Computed values

compound; space group; case; theory; remark; result; lab value
orthorhombic CN4Si2; Aea2, no. 41; Co on the Si site, in equilibrium with the phases into which the crystal would decompose; r2SCAN with HSE06 band edges; further charges may be stable; "formation energy with Fermi level at valence band top (charge +1) 2.24 eV; formation energy with Fermi level at valence band top (charge 0) 2.78 eV; formation energy with Fermi level at valence band top (charge -1) 4.35 eV; formation energy with Fermi level at valence band top (charge -2) 7.57 eV; formation energy with Fermi level at valence band top (charge -3) 13.74 eV"; -
tetragonal Ca2GeN4Si; I-4, no. 82; Ge vacancy, in equilibrium with the phases into which the crystal would decompose; r2SCAN with HSE06 band edges; further charges may be stable; "formation energy with Fermi level at valence band top (charge +4) 0.87 eV; formation energy with Fermi level at valence band top (charge +3) 2.13 eV; formation energy with Fermi level at valence band top (charge +2) 2.67 eV; formation energy with Fermi level at valence band top (charge +1) 4.87 eV; formation energy with Fermi level at valence band top (charge 0) 7.20 eV; formation energy with Fermi level at valence band top (charge -1) 8.73 eV"; -
orthorhombic AsBi2Sb5Ti4; Amm2, no. 38; -2.4% biaxial strain in the (010) plane; LDA; -; volume 20.1 Å³/atom; -
monoclinic Ca2NpO6V; P21/c, no. 14; -; r2SCAN; -; "sizes of spin moments (with spin-orbit coupling, Np) 1.84 μB; sizes of spin moments (with spin-orbit coupling, V) 1.39 μB; net spin moment (with spin-orbit coupling) 3.88 μB per formula unit"; -
monoclinic Cl2Cu2FrI; P21/m, no. 11; -; r2SCAN+rVV10; -; "electron mass (at 15° from c) 0.32 m_e; electron mass (along b) 0.37 m_e; electron mass (at 15° from the normal to the bc plane) 0.42 m_e"; -
GeTe(100) (Fm-3m) with a Ti8C5(01-12) (R-3m) overlayer; -; -; r2SCAN+rVV10; -; "shortest distance across 2.06 Å; interface dipole -0.44 eV"; -
Ca3Mn3(AsO4)4; P21/c; -; r2SCAN+U; -; "electrons per atom (filled shells, O 2p) 5.1; band centre from the valence band top (filled shells, O 2p) -3.54 eV"; -
orthorhombic Fe4IrRh3; Pmmm, no. 47; -; HSE06; -; theoretical band gap 0.00 eV; -
tetragonal Al5Co; I4/mcm, no. 140; neutral Al vacancy (2-fold site), 24-atom cell, Co-rich; OFR2; doubtful: it includes the strain energy of another functional's geometry; formation energy 1.44 eV; -
L12 CrPt3; Pm-3m, no. 221; +1.5% biaxial strain in the (110) plane; r2SCAN; -; "density of states within about 0.2 eV of the Fermi level 1.195 states/eV per atom; mean Fermi velocity 3.364 10⁵ m/s; spin polarisation near the Fermi level 51.02 %; largest spin moment on one atom 2.955 μB"; unstrained CrPt3 (Pm-3m): ordered moment 2.22 μB (for Cr, 300 K, ordered alloy)
rhombohedral GePd2SiTi2; R3m, no. 160; -; SevenNet-l3i5 (machine-learned potential); -; lowest optical phonon at the zone centre (negative if imaginary) 49.53 cm⁻¹; -
hexagonal H7Mg3Tc; P63/mmc, no. 194; -; r2SCAN; -; electron effective mass 1.20 m_e; -